compound & symmetry & functional & result \\
\hline
Li$_{5}$VO$_{4}$F & Cc & r2SCAN+U & effective mass m$_{n}$* for electrons 24° away from the a axis 3.0 m0; electron effective mass along [101] 8.5 m0; conduction-band effective mass along b 21 m0 \\
Ba$_{2}$Mn$_{2}$As$_{2}$O & C2/m & DFT (r2SCAN) & conduction-band effective mass along b 0.54 m0; effective electron mass at 10° to the c direction 0.72 m0; electron eff. mass (10° off the (100) normal) 1.5 m0 \\
Ce2H2I3Cl & P3m1 & r2SCAN+rVV10 & conduction-band effective mass parallel to the ab plane 33 m0 \\
Ca$_{7}$RuN$_{6}$ & Pbcn & DFT (r2SCAN) & electron effective mass m$_{e}$* along the a direction 2.4 m0; m$_{e}$*[001] 2.5 m0; conduction-band effective mass along b 7.3 m0 \\
SmCuS$_{2}$ & P2$_{1}$/c & DFT (r2SCAN) & conduction-band effective mass along b 0.36 m0; electron effective mass at 19° from [101] 0.37 m0; effective mass m$_{n}$* for electrons 20° away from the a axis 1.2 m0 \\
K$_{3}$TlBe$_{2}$F$_{8}$ & P$\bar{3}$m1 & DFT (r2SCAN) & conduction-band effective mass parallel to the ab plane 1.0 m0; m$_{e}$*[001] 12 m0 \\
C$_{20}$H$_{24}$N$_{2}$ & P$\bar{1}$ & r2SCAN+rVV10 & electron effective mass at 9° from [01$\bar{1}$] 14 m0; effective mass m$_{n}$* for electrons 14° away from the a axis 47 m0 \\
Rb$_{2}$SnSb$_{2}$Se$_{6}$ & P$\bar{3}$ & r2SCAN+rVV10 & conduction-band effective mass parallel to the ab plane 0.45 m0; m$_{e}$*[001] 0.79 m0 \\
CuC$_{3}$N$_{2}$H$_{4}$Cl$_{3}$ & P$\bar{1}$ & r2SCAN+rVV10 & electron effective mass at 11° from [11$\bar{1}$] 5.4 m0; electron effective mass at 24° from [111] 14 m0 \\
NdMn3V4O12 & R-3 & r2SCAN+U & conduction-band effective mass parallel to the ab plane 3.0 m0; m$_{e}$*[001] 2.2 m0 \\
C$_{8}$H$_{24}$Cl$_{2}$CuN$_{4}$O$_{8}$ & P$\bar{1}$ & r2SCAN+rVV10 & electron effective mass at 11° from [011] 16 m0; effective mass m$_{n}$* for electrons 9° away from the a axis 47 m0 \\
HgInAlTe$_{4}$ & I$\bar{4}$ & r2SCAN+rVV10 & conduction-band effective mass parallel to the ab plane 0.15 m0; m$_{e}$*[001] 0.27 m0 \\
SrPdTe & I4$_{1}$md & r2SCAN+rVV10 & conduction-band effective mass parallel to the ab plane 0.65 m0 \\
Tm2ZnS4 & Pnma & DFT (r2SCAN) & conduction-band effective mass along b 0.39 m0; electron effective mass m$_{e}$* along the a direction 0.61 m0; m$_{e}$*[001] 2.3 m0 \\
RbGeSbBr$_{6}$ & P312 & r2SCAN+rVV10 & conduction-band effective mass parallel to the ab plane 0.68 m0; m$_{e}$*[001] 1.5 m0 \\
Mn$_{4}$(PO$_{4}$)$_{3}$ & Cc & r2SCAN+U & conduction-band effective mass along b 1.2 m0; m$_{e}$*[001] 1.2 m0 \\
KMn2O(HPO4)(PO4) & P21/m & r2SCAN+U & effective mass m$_{n}$* for electrons 2° away from the a axis 1.4 m0; conduction-band effective mass along b 1.5 m0; conduction-band effective mass at 2° from the normal to the (001) plane 5.7 m0 \\
C$_{14}$H$_{6}$Dy$_{2}$K$_{2}$O$_{18}$ & P$\bar{1}$ & r2SCAN+rVV10 & electron effective mass m$_{e}$* along the a direction 1.5 m0 \\
KNa2CrBr6 & R3 & r2SCAN+U+rVV10 & conduction-band effective mass parallel to the ab plane 12 m0; m$_{e}$*[001] 12 m0 \\
Sr$_{4}$Fe$_{4}$O$_{11}$ & Cmmm & r2SCAN+U & electron effective mass m$_{e}$* along the a direction 0.67 m0; m$_{e}$*[001] 2.4 m0; conduction-band effective mass along b 3.2 m0 \\
GaTe & R3m & r2SCAN+rVV10 & conduction-band effective mass parallel to the ab plane 0.25 m0; m$_{e}$*[001] 0.31 m0 \\
Rb$_{5}$Li$_{6}$B$_{11}$O$_{22}$ & C2 & DFT (r2SCAN) & conduction-band effective mass along b 0.60 m0; effective mass m$_{n}$* for electrons 5° away from the a axis 0.61 m0; conduction-band effective mass at 5° from the normal to the (001) plane 0.77 m0 \\
TlCaMnBr$_{6}$ & P$\bar{3}$ & r2SCAN+U+rVV10 & conduction-band effective mass parallel to the ab plane 5.0 m0; m$_{e}$*[001] 2.5 m0 \\
ordered Mg$_{0.125}$Cd$_{0.875}$O & P3m1 & DFT (r2SCAN) & conduction-band effective mass parallel to the ab plane 0.14 m0; m$_{e}$*[001] 0.16 m0 \\